Simulation summary

Sc2Nb (space group C2/m)
functional: r2SCAN meta-GGA
C11: 138 GPa
C12: 38.8 GPa
C13: 57.7 GPa
C22: 152 GPa
C23: 46.7 GPa
C33: 158 GPa

tetragonal KNaIn2Si2 (space group P4mm)
functional: HSEsol
atomic volume: 26.0 Å³ per atom

triclinic InSe3 (space group P1)
functional: HSE06+SOC
undoped thermopower S at 900 K with relaxation time inversely proportional to the DOS: -746 μV/K

cubic Ba3RhAs3 (space group F-43m)
functional: r2SCAN meta-GGA
remark: the magnetic order is undecided
maximum local magnetic moment: 0.20 μ_B
μ_0M_s: 0.02 T
abs((N_↑ − N_↓)/(N_↑ + N_↓)) at EF: 89 %
energy of the lowest non-ferromagnetic order relative to the ferromagnetic state: 2 meV per magnetic atom

monoclinic Ga5As3Sb2 (space group Cm), point defect Te_Sb, 1/6 substitution
functional: HSE06 hybrid DFT
remark: doubtful: it includes the strain energy of another functional's geometry
substitution energy: 0.64 eV

tetragonal Sr4Li3AgTe4F4 (space group I-42m), uniaxially strained by -1% along [110]
functional: DFT (PBEsol)
me*: 0.29 mₑ

TaRu3 (space group I4/mmm)
functional: r2SCAN meta-GGA
electron-phonon resistivity at 300 K: 22.0 μΩ-cm

orthorhombic Al5O6(BO3) (space group Cmc21), at a temperature of 600 K
functional: r2SCAN meta-GGA
lattice thermal conductivity along the a axis within a single 100 nm grain: 5.0 W/m-K
intragrain lattice thermal conductivity along b for a grain size of 100 nm: 2.8 W/m-K
c-axis lattice thermal conductivity of a single 100 nm grain: 3.7 W/m-K

HfMn6Ge6 (space group P6/mmm)
functional: r2SCAN meta-GGA
one-dimensional rms displacement of Hf atoms at 0 K: 0.031 Å
one-dimensional rms displacement of Mn atoms at 0 K: 0.038 Å
one-dimensional rms displacement of Ge atoms at 0 K: 0.039 Å

cubic Ti6PdGaN2 (space group Fm-3m)
functional: r2SCAN meta-GGA
D_calc: 5.95 g/cc

orthorhombic Ca2SiS4 (space group Pnma)
functional: r2SCAN meta-GGA
isochoric specific heat capacity (298 K): 0.645 J/g·K

Hf5VPd4 (space group Cmmm)
functional: BLYP
remark: doubtful: it includes the strain energy of another functional's geometry
energy of mixing ΔE_mix (reference states: V3Pd2 and Hf3Pd2, both in space group I4/mmm): -0.735 meV atom⁻¹

hexagonal Dy3CuGeSe7 (space group P63), point defect Zr_Dy
functional: r2SCAN with HSE06 band edges
remark: further charges may be stable
number of unpaired spins in the +1 charge state (4f electrons not counted): 0.00
number of unpaired spins in the 0 charge state (4f electrons not counted): 1

triclinic Sb11S18 (space group P1)
functional: r2SCAN+rVV10
atomic volume: 25.4 Å³ per atom

monoclinic Lu3HfPd4 (space group Cm)
functional: DFT (PBEsol)
atomic volume: 19.7 Å³ per atom

monoclinic NaRuP2O7 (space group C2)
functional: r2SCAN meta-GGA
formation energy from the elements: -2.03 eV per atom

monoclinic Sr2MnTaO6 (space group P21/c), at a temperature of 600 K
functional: r2SCAN+U
κph ∥ a: 2.1 W/m-K
κph ∥ b: 2.2 W/m-K
lattice thermal conductivity along the c axis: 2.0 W/m-K

monoclinic Ti2W7N10 (space group Pm)
functional: r2SCAN meta-GGA
D_calc: 12.09 g/cc
cohesive energy per atom: 6.68 eV per atom
density of states at the Fermi energy: 0.22 per eV per atom

rhombohedral LiSnCl3 (space group R3c)
functional: HSE06 hybrid DFT
calculated bandgap energy: 4.59 eV

a-LaAlO3, point defect C_O, site-to-site average
functional: HSE06 hybrid DFT
remark: this method failed its lab check; a learned potential made the glass
(−2/−1) CTL above the VBM: 3.73 eV
(−2/−1) CTL below the CBM: 1.54 eV
(−1/+1) CTL above the VBM: 3.56 eV
(−1/+1) CTL below the CBM: 1.70 eV
(−2/0) CTL above the VBM: 3.60 eV
(−2/0) CTL below the CBM: 1.67 eV

α-(UO2)2(C2O4)(OH)2·2H2O
functional: r2SCAN+rVV10
nearest-neighbour H–O distance: 0.98 Å
nearest-neighbour C–O distance: 1.24 Å
nearest-neighbour U–O distance: 1.78 Å

trigonal Co3Ni5Ge4 (space group P3m1)
functional: SevenNet-l3i5 (machine-learned potential)
formation energy from the elements: -0.24 eV per atom

monoclinic Ag2USe3 (space group P21/m)
functional: r2SCAN+rVV10
energy above hull (E_hull): 33 meV atom⁻¹
cohesive energy per atom: 4.20 eV per atom
D_calc: 7.92 g/cc
formation enthalpy with spin-orbit coupling: -0.790 eV per atom

rhombohedral Sc2TeS (space group R3m)
functional: r2SCAN meta-GGA
shear modulus G: 55 GPa
Young's modulus of elasticity: 136 GPa

K3PoF (space group Pm-3m)
functional: r2SCAN+rVV10
energy offset between the first and second valence bands: 0.00 eV

a-In2O3, point defect Cu_i, site-to-site average
functional: HSE06 hybrid DFT
remark: this method failed its lab check; a learned potential made the glass; often metastable
(+1/+2) CTL above the VBM: 2.11 eV
(+1/+2) CTL below the CBM: 0.01 eV

monoclinic KTaS5 (space group P21/c)
functional: r2SCAN meta-GGA
C44: 9.5 GPa
C55: 6.9 GPa
C66: 8.2 GPa
C15: -2.1 GPa
C25: -2.0 GPa
C35: -2.1 GPa

InAs0.1875P0.375Sb0.4375/InAs on InAs(001)
functional: HSE06+SOC
barrier height for electrons going from the first layer to the second layer: -0.381 eV
barrier height for holes going from the first layer to the second layer: 0.338 eV
calculated band gap of the first layer: 0.343 eV
calculated band gap of the second layer: 0.300 eV

Li2AgTlCl6 (space group R3), In substituting for Tl, 1 in 4
functional: DFT-LDA
remark: doubtful: it includes the strain energy of another functional's geometry
substitution energy: -1.70 eV

tetragonal FeNi5Cu2 (space group I4/mmm)
functional: r2SCAN meta-GGA
magnetization M: 0.78 μ_B/atom

orthorhombic Zr5FeBi2 (space group Pbam)
functional: r2SCAN meta-GGA
resistivity × MFP, worst axis: 36.5 ×10⁻¹⁶ Ω m²
spin polarisation of the current: 27 %

tetragonal CuAgAl2 (space group P4/mmm)
functional: r2SCAN meta-GGA
mean imaginary part of the interband dielectric function from 800 to 2500 nm: 56